Computed values

PBEsol gives VZnGa2 [I-4m2] a formation energy of -0.2 eV/atom.